| Crystal | Symmetry | System | Method | Remark | Result |
|---|---|---|---|---|---|
| orthorhombic LaMn2Si3 | Cmcm, No. 63 | - | r²SCAN | - | 5d orbital population per La atom (occupied states) 2.4; centre of gravity of the occupied La 5d states with respect to the Fermi energy -2.87 eV; 4f orbital population per La atom (occupied states) 0.2; centre of gravity of the occupied La 4f states with respect to the Fermi energy -1.93 eV; 3d orbital population per Mn atom (occupied states) 6.0; centre of gravity of the occupied Mn 3d states with respect to the Fermi energy -2.29 eV |
| triclinic C5H10BrN3O | P-1, No. 2 | - | r²SCAN+rVV10 | - | elastic stiffness constant C44 0.9 GPa; elastic stiffness constant C55 9.1 GPa; elastic stiffness constant C66 2.7 GPa; elastic stiffness constant C14 -0.2 GPa; elastic stiffness constant C15 -4.2 GPa; elastic stiffness constant C16 2.9 GPa |
| tetragonal AlCrTiO6 | P4_2nm, No. 102 | - | r²SCAN+U | has imaginary modes; without LO-TO splitting | maximum zone-center phonon frequency (no LO-TO splitting) 812 cm⁻¹ |
| orthorhombic ordered Ba0.75Ca0.25O | Cmmm, No. 65 | - | r²SCAN | - | density 5.514 g/cm^3; average distance from each atom to its closest neighbor 2.618 angstrom; lattice constant a 7.614 angstrom; b-axis length 10.73 angstrom; unit cell dimension c 3.805 angstrom; average of the 6 shortest interatomic distances from the Ca site 2.584 angstrom |
| orthorhombic Mg2InSbN4 | Pmn2_1, No. 31 | - | PBEsol | doubtful: two programs disagree under PBEsol | formation enthalpy -0.3 eV per atom |
| rhombohedral Hg3SnZnTe5 | R3m, No. 160 | - | PBEsol | - | density 8.800 g/cm^3; average distance from each atom to its closest neighbor 2.950 angstrom; lattice constant a 4.206 angstrom; unit cell dimension c 52.60 angstrom; average of the 6 shortest interatomic distances from the Hg site 3.021 angstrom |
| Sr11Mg2Si10 | C2/m | - | r²SCAN | metallic, and in good metals electrons carry most of the heat | Pugh's ductility index (B/G) 1.29; longitudinal speed of sound 5.17 km s⁻¹; transverse speed of sound 3.19 km s⁻¹; v_m 3.52 km s⁻¹; Debye temperature T_D 345 K; lower limit of lattice thermal conductivity 0.70 W/(m K) |
| orthorhombic ordered MgTe0.75Se0.25 | Pmn2_1, No. 31 | temperature: 300 | r²SCAN | - | lattice contribution to the c-axis thermal conductivity at room temperature from Boltzmann transport theory at the r2SCAN level 9.90 W/(m K) |
| tetragonal TaVGe | P4/nmm, No. 129 | - | r²SCAN | - | abs. cross section per particle volume (small sphere in water, 400–700 nm) 12 μm²/μm³; abs. cross section per particle volume (small sphere in water, 700–1350 nm) 5.0 μm²/μm³ |
| hexagonal Ba3InB9O18 | P6_3/m, No. 176 | CB electrons | HSE06 with spin–orbit coupling | - | thermopower at 900 K for a doping level of 1e+18 cm⁻³ -559 μV/K; thermopower at 900 K for a doping level of 1e+19 cm⁻³ -362 μV/K; thermopower at 900 K for a doping level of 1e+20 cm⁻³ -172 μV/K |
| rhombohedral SbGaF6 | R-3, No. 148 | - | r²SCAN | - | formation enthalpy -2.6 eV per atom |
| tetragonal Sc5Rh4Pd | P4/mmm, No. 123 | - | r²SCAN | - | formation enthalpy -1.0 eV per atom |